Computed values

When V2SnPt2S10 in Cm, No. 8 (in the unit cell of V2SnPt2Se10) is calculated with rVV10, the net magnetic moment μ is 0.14 μB/atom.
When Y5Zr in Cmmm is calculated with r2SCAN, the net magnetic moment μ is 0.00 μB/atom.